Computed values

## 1T-TiS2, holes in the valence band
r²SCAN + spin-orbit coupling results
remark: The undoped crystal's own electrons and holes change the coefficient by 10 μV/K or more up to 10¹⁹ per cm³ at 300 K, up to 10²⁰ at 600 K and up to 10²⁰ at 900 K, and the second set's often at heavier doping and lower temperature too. Those values hang on the gap, and on giving electrons and holes the same relaxation time. r2SCAN usually makes a gap too narrow. HSE06 gives these bands a gap of 0.57 eV
highest power factor normalised by the relaxation time at 300 K: 17 ×10¹⁰ W/(m K² s)
highest power factor normalised by the relaxation time at 600 K: 43 ×10¹⁰ W/(m K² s)
highest power factor normalised by the relaxation time at 900 K: 66 ×10¹⁰ W/(m K² s)

## Cu2C3N3H3I2 (Cmc21), holes in the valence band
r²SCAN + spin-orbit coupling results
remark: The undoped crystal's own electrons and holes change the coefficient by 10 μV/K or more up to 10¹⁹ per cm³ at 900 K, and the second set's often at heavier doping and lower temperature too. Those values hang on the gap, and on giving electrons and holes the same relaxation time. r2SCAN usually makes a gap too narrow. HSE06 gives these bands a gap of 2.00 eV
highest power factor normalised by the relaxation time at 300 K: 9.9 ×10¹⁰ W/(m K² s)
highest power factor normalised by the relaxation time at 600 K: 21 ×10¹⁰ W/(m K² s)
highest power factor normalised by the relaxation time at 900 K: 27 ×10¹⁰ W/(m K² s)

## K2SiAs2 (Ibam), electrons
HSE06 + spin-orbit coupling results
highest power factor normalised by the relaxation time at 300 K: 8.9 ×10¹⁰ W/(m K² s)
highest power factor normalised by the relaxation time at 600 K: 26 ×10¹⁰ W/(m K² s)
highest power factor normalised by the relaxation time at 900 K: 45 ×10¹⁰ W/(m K² s)

## Mg3V2O8 (Cmce), holes
r²SCAN + spin-orbit coupling results
highest power factor normalised by the relaxation time at 300 K: 6.7 ×10¹⁰ W/(m K² s)
highest power factor normalised by the relaxation time at 900 K: 13 ×10¹⁰ W/(m K² s)

## ZnGa2TeSe3 (P1), electron transport
HSE06 + spin-orbit coupling results
highest power factor normalised by the relaxation time at 300 K with a Seebeck coefficient of magnitude no less than 100 microvolts per K: 2.8 ×10¹⁰ W/(m K² s)
highest power factor normalised by the relaxation time at 600 K with a Seebeck coefficient of magnitude no less than 100 microvolts per K: 11 ×10¹⁰ W/(m K² s)
highest power factor normalised by the relaxation time at 900 K with a Seebeck coefficient of magnitude no less than 100 microvolts per K: 33 ×10¹⁰ W/(m K² s)

## Ba2AuInO4 (P4/mmm), holes in the valence band
HSE06 + spin-orbit coupling results
highest power factor normalised by the relaxation time at 600 K: 13 ×10¹⁰ W/(m K² s)
highest power factor normalised by the relaxation time at 900 K: 24 ×10¹⁰ W/(m K² s)

## Li2CdSiS4 (Pmn21), electrons
r²SCAN + spin-orbit coupling results
highest power factor normalised by the relaxation time at 300 K with a Seebeck coefficient of magnitude no less than 100 microvolts per K: 2.5 ×10¹⁰ W/(m K² s)
highest power factor normalised by the relaxation time at 600 K with a Seebeck coefficient of magnitude no less than 100 microvolts per K: 7.2 ×10¹⁰ W/(m K² s)
highest power factor normalised by the relaxation time at 900 K with a Seebeck coefficient of magnitude no less than 100 microvolts per K: 34 ×10¹⁰ W/(m K² s)

## HfIr3B4 (P63/m), holes
HSE06 + spin-orbit coupling results
highest power factor normalised by the relaxation time at 300 K: 0.95 ×10¹⁰ W/(m K² s)
highest power factor normalised by the relaxation time at 600 K: 0.52 ×10¹⁰ W/(m K² s)
highest power factor normalised by the relaxation time at 900 K: 0.034 ×10¹⁰ W/(m K² s)

## SrAg2GeSe2S2 (C2), electrons
r²SCAN + spin-orbit coupling results
remark: The undoped crystal's own electrons and holes change the coefficient by 10 μV/K or more up to 10¹⁸ per cm³ at 900 K, and the second set's often at heavier doping and lower temperature too. Those values hang on the gap, and on giving electrons and holes the same relaxation time. r2SCAN usually makes a gap too narrow. HSE06 gives these bands a gap of 1.09 eV
highest power factor normalised by the relaxation time at 300 K with a Seebeck coefficient of magnitude no less than 100 microvolts per K: 4.4 ×10¹⁰ W/(m K² s)
highest power factor normalised by the relaxation time at 600 K with a Seebeck coefficient of magnitude no less than 100 microvolts per K: 14 ×10¹⁰ W/(m K² s)
highest power factor normalised by the relaxation time at 900 K with a Seebeck coefficient of magnitude no less than 100 microvolts per K: 30 ×10¹⁰ W/(m K² s)

## K(HF)(H2PO4) (P21/c), electron transport
HSE06 + spin-orbit coupling results
highest power factor normalised by the relaxation time at 300 K: 2.9 ×10¹⁰ W/(m K² s)
highest power factor normalised by the relaxation time at 600 K: 8.7 ×10¹⁰ W/(m K² s)
highest power factor normalised by the relaxation time at 900 K: 15 ×10¹⁰ W/(m K² s)

## SrLaAlS4 (P21/m), holes in the valence band
HSE06 + spin-orbit coupling results
highest power factor normalised by the relaxation time at 300 K: 10 ×10¹⁰ W/(m K² s)
highest power factor normalised by the relaxation time at 600 K: 21 ×10¹⁰ W/(m K² s)
highest power factor normalised by the relaxation time at 900 K: 29 ×10¹⁰ W/(m K² s)

## WH (P63/mmc), electron transport
r²SCAN + spin-orbit coupling results
remark: The undoped crystal's own electrons and holes change the coefficient by 10 μV/K or more up to 10²¹ per cm³ at 300 K, up to 10²¹ at 600 K and up to 10²¹ at 900 K, and the second set's often at heavier doping and lower temperature too. Those values, of which some even have their sign reversed, hang on the overlap, and on giving electrons and holes the same relaxation time. r2SCAN can close a real gap
highest power factor normalised by the relaxation time at 300 K: 0.21 ×10¹⁰ W/(m K² s)
highest power factor normalised by the relaxation time at 600 K: 0.058 ×10¹⁰ W/(m K² s)
highest power factor normalised by the relaxation time at 900 K: 5.4e-05 ×10¹⁰ W/(m K² s)

## ZnAl2Se3S (P1), electron transport
HSE06 + spin-orbit coupling results
highest power factor normalised by the relaxation time at 300 K: 7.7 ×10¹⁰ W/(m K² s)
highest power factor normalised by the relaxation time at 600 K: 28 ×10¹⁰ W/(m K² s)
highest power factor normalised by the relaxation time at 900 K: 55 ×10¹⁰ W/(m K² s)

## Tl3TaS4 (I-43m), holes in the valence band
r²SCAN + spin-orbit coupling results
highest power factor normalised by the relaxation time at 300 K: 27 ×10¹⁰ W/(m K² s)
highest power factor normalised by the relaxation time at 600 K: 43 ×10¹⁰ W/(m K² s)
highest power factor normalised by the relaxation time at 900 K: 52 ×10¹⁰ W/(m K² s)

## Ba2Ca2Sb2S (I4/mmm), electron transport
r²SCAN + spin-orbit coupling results
remark: The undoped crystal's own electrons and holes change the coefficient by 10 μV/K or more up to 10¹⁸ per cm³ at 900 K, and the second set's often at heavier doping and lower temperature too. Those values hang on the gap, and on giving electrons and holes the same relaxation time. r2SCAN usually makes a gap too narrow. HSE06 gives these bands a gap of 0.88 eV
highest power factor normalised by the relaxation time at 300 K: 2.9 ×10¹⁰ W/(m K² s)
highest power factor normalised by the relaxation time at 600 K: 7.6 ×10¹⁰ W/(m K² s)

## Rb4Mg3H10 (Cmce), holes in the valence band
HSE06 + spin-orbit coupling results
highest power factor normalised by the relaxation time at 600 K: 16 ×10¹⁰ W/(m K² s)
highest power factor normalised by the relaxation time at 900 K: 18 ×10¹⁰ W/(m K² s)

## Ba3SrNb2O9 (P-3m1), holes in the valence band
HSE06 + spin-orbit coupling results
highest power factor normalised by the relaxation time at 300 K: 27 ×10¹⁰ W/(m K² s)
highest power factor normalised by the relaxation time at 600 K: 40 ×10¹⁰ W/(m K² s)
highest power factor normalised by the relaxation time at 900 K: 46 ×10¹⁰ W/(m K² s)

## Zr3Pd4Bi4 (I-42m), holes in the valence band
HSE06 + spin-orbit coupling results
highest power factor normalised by the relaxation time at 300 K with a Seebeck coefficient of magnitude no less than 100 microvolts per K: 12 ×10¹⁰ W/(m K² s)

## Ag2ZnGeS4 (Pmn21), electrons
HSE06 + spin-orbit coupling results
highest power factor normalised by the relaxation time at 900 K with a Seebeck coefficient of magnitude no less than 100 microvolts per K: 8.8 ×10¹⁰ W/(m K² s)

## Mg2Si (Fm-3m), holes in the valence band
r²SCAN + spin-orbit coupling results
remark: The undoped crystal's own electrons and holes change the coefficient by 10 μV/K or more up to 10¹⁹ per cm³ at 600 K and up to 10¹⁹ at 900 K, and the second set's often at heavier doping and lower temperature too. Those values, of which some even have their sign reversed, hang on the gap, and on giving electrons and holes the same relaxation time. r2SCAN usually makes a gap too narrow. HSE06 gives these bands a gap of 0.55 eV
highest power factor normalised by the relaxation time at 300 K: 23 ×10¹⁰ W/(m K² s)
highest power factor normalised by the relaxation time at 600 K: 58 ×10¹⁰ W/(m K² s)
highest power factor normalised by the relaxation time at 900 K: 100 ×10¹⁰ W/(m K² s)

## brownmillerite-type Sr2In2O5, holes in the valence band
HSE06 + spin-orbit coupling results
highest power factor normalised by the relaxation time at 300 K: 7.5 ×10¹⁰ W/(m K² s)
highest power factor normalised by the relaxation time at 600 K: 14 ×10¹⁰ W/(m K² s)
highest power factor normalised by the relaxation time at 900 K: 20 ×10¹⁰ W/(m K² s)

## MgHg4S5 (I-4m2), holes in the valence band
r²SCAN + spin-orbit coupling results
remark: The undoped crystal's own electrons and holes change the coefficient by 10 μV/K or more up to 10¹⁹ per cm³ at 600 K and up to 10¹⁹ at 900 K, and the second set's often at heavier doping and lower temperature too. Those values, of which some even have their sign reversed, hang on the gap, and on giving electrons and holes the same relaxation time. r2SCAN usually makes a gap too narrow
highest power factor normalised by the relaxation time at 300 K: 7.8 ×10¹⁰ W/(m K² s)
highest power factor normalised by the relaxation time at 600 K: 19 ×10¹⁰ W/(m K² s)
highest power factor normalised by the relaxation time at 900 K: 35 ×10¹⁰ W/(m K² s)

## cubic antiperovskite Ca3PN, electron transport
r²SCAN + spin-orbit coupling results
highest power factor normalised by the relaxation time at 300 K: 5.7 ×10¹⁰ W/(m K² s)
highest power factor normalised by the relaxation time at 600 K: 15 ×10¹⁰ W/(m K² s)
highest power factor normalised by the relaxation time at 900 K: 28 ×10¹⁰ W/(m K² s)

## Sr2InTaO6 (I4/m), electrons
r²SCAN + spin-orbit coupling results
highest power factor normalised by the relaxation time at 300 K: 6.0 ×10¹⁰ W/(m K² s)
highest power factor normalised by the relaxation time at 600 K: 15 ×10¹⁰ W/(m K² s)
highest power factor normalised by the relaxation time at 900 K: 21 ×10¹⁰ W/(m K² s)

## HfS3 (Cmcm), electrons
r²SCAN + spin-orbit coupling results
highest power factor normalised by the relaxation time at 300 K with a Seebeck coefficient of magnitude no less than 100 microvolts per K: 7.2 ×10¹⁰ W/(m K² s)
highest power factor normalised by the relaxation time at 600 K with a Seebeck coefficient of magnitude no less than 100 microvolts per K: 29 ×10¹⁰ W/(m K² s)

## C5H5N2NaO4 (P-1), holes in the valence band
HSE06 + spin-orbit coupling results
highest power factor normalised by the relaxation time at 300 K: 4.5 ×10¹⁰ W/(m K² s)
highest power factor normalised by the relaxation time at 600 K: 7.5 ×10¹⁰ W/(m K² s)
highest power factor normalised by the relaxation time at 900 K: 10 ×10¹⁰ W/(m K² s)

## Ga3AlO6 (R-3), electron transport
HSE06 + spin-orbit coupling results
highest power factor normalised by the relaxation time at 300 K: 2.3 ×10¹⁰ W/(m K² s)
highest power factor normalised by the relaxation time at 600 K: 6.3 ×10¹⁰ W/(m K² s)
highest power factor normalised by the relaxation time at 900 K: 11 ×10¹⁰ W/(m K² s)

## 1:2 ordered perovskite Ba3MgTa2O9, electron transport
HSE06 + spin-orbit coupling results
highest power factor normalised by the relaxation time at 300 K with a Seebeck coefficient of magnitude no less than 100 microvolts per K: 5.3 ×10¹⁰ W/(m K² s)

## SbSe2 (C2/m), holes in the valence band
HSE06 + spin-orbit coupling results
highest power factor normalised by the relaxation time at 300 K: 36 ×10¹⁰ W/(m K² s)
highest power factor normalised by the relaxation time at 600 K: 64 ×10¹⁰ W/(m K² s)
highest power factor normalised by the relaxation time at 900 K: 84 ×10¹⁰ W/(m K² s)

## AgAsSe2 (R-3m), holes in the valence band
HSE06 + spin-orbit coupling results
highest power factor normalised by the relaxation time at 300 K: 64 ×10¹⁰ W/(m K² s)
highest power factor normalised by the relaxation time at 600 K: 150 ×10¹⁰ W/(m K² s)
highest power factor normalised by the relaxation time at 900 K: 220 ×10¹⁰ W/(m K² s)

## Cu2InGaTe4 (I-42m), electron transport
HSE06 + spin-orbit coupling results
highest power factor normalised by the relaxation time at 300 K: 4.4 ×10¹⁰ W/(m K² s)
highest power factor normalised by the relaxation time at 600 K: 13 ×10¹⁰ W/(m K² s)
highest power factor normalised by the relaxation time at 900 K: 24 ×10¹⁰ W/(m K² s)

## Ca3La4O9 (R3), electron transport
r²SCAN + spin-orbit coupling results
highest power factor normalised by the relaxation time at 300 K: 3.1 ×10¹⁰ W/(m K² s)
highest power factor normalised by the relaxation time at 600 K: 6.9 ×10¹⁰ W/(m K² s)
highest power factor normalised by the relaxation time at 900 K: 8.9 ×10¹⁰ W/(m K² s)